Computed values

Sr3CaHf4O12 (Pm), Hf on the Ca site
functional: r²SCAN with HSE06 band edges
transition level above valence band (+2/+1): 5.20 eV
transition level below conduction band (+2/+1): 0.71 eV
transition level above valence band (0/-1): 5.61 eV
transition level above valence band (-1/-2): 5.82 eV